DFT results

Task: estimate the r2SCAN result for tetragonal BiMg2Na2P (P4mm).
Answer: electron density-of-states effective mass 0.18 m₀, conduction band effective density of states N_c at 300 K 2e+18 per cm³, energy separation to the next conduction band 0.92 eV, effective mass (holes) 0.45 m₀, DOS effective mass m*_DOS (holes) 5.2 m₀ and effective valence band density of states (300 K) 3e+20 per cm³

Q: What does MACE-MPA-0 (machine-learned potential) give for monoclinic ordered YSn0.25Ge0.75 (Cm)?
A: The polycrystalline transverse sound velocity is 2.844 km/s and the Debye temperature (elastic) is 324.3 K.

Q: What does r²SCAN + spin-orbit coupling give for CB electrons in monoclinic Sr6CuC2N7 (P21/c)?
A: The thermoelectric power (TEP) at 900 K with doping of 1e+18 per cubic centimetre is -696 μV/K, the thermoelectric power (TEP) at 900 K with doping of 1e+19 per cubic centimetre is -498 μV/K, the thermoelectric power (TEP) at 900 K with doping of 1e+20 per cubic centimetre is -303 μV/K and the thermoelectric power (TEP) at 900 K with doping of 1e+21 per cubic centimetre is -124 μV/K.

Task: estimate the r2SCAN result for orthorhombic IrY3C4 (Immm).
Answer: σ_abs/V for a small spherical nanoparticle in water at λ = 400–700 nm 12 μm²/μm³ and σ_abs/V for a small spherical nanoparticle in water at λ = 700–1350 nm 7.9 μm²/μm³

Q: What does HSE06 give for trigonal Al2CuNi (P3m1)?
A: The lowest zone-centre optic mode frequency (negative when imaginary) is 92.48 cm⁻¹.

Q: What does rVV10 give for Ti2Se3 (R-3m)?
A: The V/N is 21.2 Å^3/atom.

Task: estimate the PET-OMat-S (machine-learned potential) result for neutral Va_H (site 2 of 3) in monoclinic CaRbH6N3 (C2/c) (44-atom cell, from the pure elements) (remark: doubtful: it relaxed to a cell whose proportions differ from the given one's by over 8%).
Answer: formation energy E_f 2.31 eV

Task: estimate the HSE06 + spin-orbit coupling result for p-type transport in monoclinic ordered CuGaTe1.5S0.5 (C2).
Answer: thermoelectric power (TEP) at 600 K with doping of 1e+18 per cubic centimetre 562 μV/K, thermoelectric power (TEP) at 600 K with doping of 1e+19 per cubic centimetre 367 μV/K, thermoelectric power (TEP) at 600 K with doping of 1e+20 per cubic centimetre 189 μV/K and thermoelectric power (TEP) at 600 K with doping of 1e+21 per cubic centimetre 76 μV/K

Task: estimate the r²SCAN+rVV10 result for Sr2AgTe3 (Cmcm).
Answer: mean Bader effective charge Q_B of Ag 0.00 e, mean Bader effective charge Q_B of Sr 1.48 e and mean Bader effective charge Q_B of Te -0.98 e

Q: What does r2SCAN give for rhombohedral VInMg2O6 (R3) (remark: without LO-TO splitting)?
A: The highest phonon wavenumber at q = 0 (without LO–TO splitting) is 742 cm⁻¹.

Q: What does MACE-MPA-0 (machine-learned potential) give for Nd3SiN (Pm-3m)?
A: The VRH shear modulus G is 42.36 GPa, the Hill Young's modulus E_H is 109.5 GPa, the elastic stiffness c11 is 167.2 GPa, the elastic stiffness c12 is 48.26 GPa, the elastic stiffness c44 is 33.67 GPa and the Poisson's ratio (Hill) is 0.292.

Q: What does PBEsol give for hexagonal Al3Pd2Sc (P6/mmm)?
A: The bulk modulus K is 127 GPa.

Task: estimate the r2SCAN result for orthorhombic ReGa2N3 (Cmc21).
Answer: calculated E_g^dir 0.21 eV

Task: estimate the r2SCAN result for monoclinic ordered TiSi1.25Ge0.75 (Cm).
Answer: V/N 14.9 Å^3/atom

Task: estimate the HSE06 result for rhombohedral V4Mn3NdO12 (R-3) (remark: 4f levels left out).
Answer: calculated E_g^dir 1.60 eV

Task: estimate the r²SCAN with HSE06 band edges result for As_S in tetragonal Ag2LiPS4 (I-42m).
Answer: E_ZPL (hole capture, initial charge -1) 1.50 eV, Franck–Condon shift for hole capture at charge -1 0.30 eV, mean phonon energy of the q → q + 1 hole-capture transition with q = -1 39 meV, E_em (radiative h⁺ capture, initial charge -1) 1.20 eV and emission FWHM at 300 K for hole capture in charge state -1 0.32 eV